With HSE06, on the structure from r2SCAN+U, of the electrons alone, at long wavelengths, we obtain for HgFe2(AsO4)2(OH)2 [P21/c] a refractive index n (HSE06) of 1.942 and a HSE06-calculated refractive-index anisotropy Δn of 0.059.